## ScIn3GaN5 in R3m, -1.5% biaxial strain in the (0001) plane
r2SCAN results
lowest optical phonon frequency at Γ (imaginary shown as negative): 49.52 cm-1

## monoclinic Co2SbAsS2 in P21
HISS results
lowest optical phonon frequency at Γ (imaginary shown as negative): 137.5 cm-1